Simulation summary

Crystal & Space group & System & Theory & Remark & Result \\
\hline
rhombohedral AlCuP$_2$Se$_6$ & R3 & - & r²SCAN+rVV10 and r²SCAN & signs depend on the cell's orientation & piezoelectric strain tensor component d$_{11}$ 1.1 pC/N; piezoelectric strain tensor component d$_{14}$ -4.3 pC/N; piezoelectric strain tensor component d$_{15}$ 3.3 pC/N; piezoelectric strain tensor component d$_{22}$ 0.1 pC/N; piezoelectric strain tensor component d$_{31}$ -0.5 pC/N; piezoelectric strain tensor component d$_{33}$ 2.1 pC/N \\
tetragonal MoZn$_2$MgN$_4$ & I$\bar{4}$2m & - & r2SCAN & - & absolute value of the nuclear quadrupole coupling constant of zinc 0.679 MHz; position of the highest-frequency peak in the zinc NQR spectrum 0.204 MHz; main component V$_{zz}$ of the EFG tensor at Mo -1.19 ×10²¹ V/m²; quadrupole asymmetry parameter for molybdenum 0.00; absolute value of the nuclear quadrupole coupling constant of molybdenum 0.634 MHz; position of the highest-frequency peak in the molybdenum NQR spectrum 0.190 MHz \\
tetragonal silver orthovanadate & I$\bar{4}$2m & electrons & r²SCAN with spin–orbit coupling & The undoped crystal's own electrons and holes change the coefficient by 10 μV/K or more up to 10¹⁸ per cm³ at 900 K, and the second set's often at heavier doping and lower temperature too. Those values hang on the gap, and on giving electrons and holes the same relaxation time. r2SCAN usually makes a gap too narrow. HSE06 gives these bands a gap of 1.98 eV & Seebeck coefficient S at T = 900 K and doping concentration 1e+18 cm⁻³ -395 μV K⁻¹; Seebeck coefficient S at T = 900 K and doping concentration 1e+19 cm⁻³ -380 μV K⁻¹; Seebeck coefficient S at T = 900 K and doping concentration 1e+20 cm⁻³ -199 μV K⁻¹; Seebeck coefficient S at T = 900 K and doping concentration 1e+21 cm⁻³ -62 μV K⁻¹ \\
Cs2LiIr(CN)6 & Fm-3m & - & r2SCAN & - & quadrupole asymmetry parameter for nitrogen 0.00; absolute value of the nuclear quadrupole coupling constant of nitrogen 3.97 MHz; position of the highest-frequency peak in the nitrogen NQR spectrum 2.98 MHz \\
hexagonal PbCdYb & P$\bar{6}$2m & - & r2SCAN & - & vibrational contribution to the free energy at 50 K 12 meV per atom; vibrational contribution to the free energy at 100 K 1 meV per atom; vibrational contribution to the free energy at 200 K -35 meV per atom; vibrational contribution to the free energy at 298 K -84 meV per atom; vibrational contribution to the free energy at 600 K -278 meV per atom; vibrational contribution to the free energy at 1000 K -595 meV per atom \\
orthorhombic RaSi$_6$N$_8$ & Imm2 & - & r²SCAN shifted to the HSE06 gap & - & index of refraction for a-polarized light (589 nm) 2.08; refractive index n along [010] at λ = 589 nm 2.10; RI at 589 nm (along c) 2.12 \\
cubic cesium hexachloroprotactinate(IV) & Fm$\bar{3}$m & - & r²SCAN+rVV10 & - & average net Bader charge per Cs atom 0.88 e; average net Bader charge per Pa atom 2.45 e; average net Bader charge per Cl atom -0.70 e \\
rhombohedral PdCaBa$_3$O$_6$ & R$\bar{3}$c & - & r2SCAN & - & per-axis rms displacement of Ba atoms from equilibrium at 0 K 0.035 Å; per-axis rms displacement of Ca atoms from equilibrium at 0 K 0.044 Å; per-axis rms displacement of Pd atoms from equilibrium at 0 K 0.030 Å; per-axis rms displacement of O atoms from equilibrium at 0 K 0.058 Å \\
orthorhombic chromium phosphide & Pnma & - & r2SCAN & - & magnetization M 0.00 μB/atom \\
orthorhombic Ir$_2$Tb$_3$Ge$_3$ & Cmcm & - & r2SCAN & 4f moments left out & magnetization M 0.00 μB/atom \\
tetragonal ZnRh$_6$Zr & P4/mmm & - & r2SCAN & - & spin polarization of the current (negative for minority spin) 0.00 %; minimum plasma energy ħω_p over all directions 4.79 eV; largest principal plasma frequency 4.91 eV; ρ$_{0λ}$ 9.4 10⁻¹⁶ Ω m²; ρλ figure of merit along the optimum axis 9.4 10⁻¹⁶ Ω m²; (ρλ)_max (worst axis) 9.6 10⁻¹⁶ Ω m² \\
monoclinic PtY$_4$AsS$_2$ & P2/m & - & r2SCAN & - & d$_{NN}$(Y–Pt) 2.82 Å; d$_{NN}$(Y–S) 2.83 Å; d$_{NN}$(Y–As) 2.85 Å \\
Sc4Ni2ZnGa & R-3m & - & r2SCAN & - & elastic tensor component C$_{11}$ 166 GPa; elastic tensor component C$_{12}$ 70.5 GPa; elastic tensor component C$_{13}$ 62.9 GPa; elastic tensor component C$_{33}$ 174 GPa; elastic tensor component C$_{44}$ 42.6 GPa; elastic tensor component C$_{14}$ -10.2 GPa \\
trigonal CaBa$_2$H$_6$ & P$\bar{3}$m1 & - & r²SCAN shifted to the HSE06 gap & - & direct absorption edge (α = 1 μm⁻¹) 3.42 eV; calculated absorption edge offset above E$_g$ 0.37 eV; direct absorption edge (α = 10 μm⁻¹) 3.70 eV; α$_{dir}$(589 nm) 0.00 per μm; photovoltaic efficiency limit of a 0.5 μm film from direct optical transitions 1.4 % \\
monoclinic URb$_2$Po$_3$ & C2/m & - & r²SCAN+rVV10 & - & average net Bader charge per Rb atom 0.76 e; average net Bader charge per U atom 1.67 e; average net Bader charge per Po atom -1.06 e \\
tetragonal Bi$_4$Pt$_4$Ti$_3$ & I$\bar{4}$2m & - & r2SCAN & - & cell volume per atom 22.8 Å³/atom \\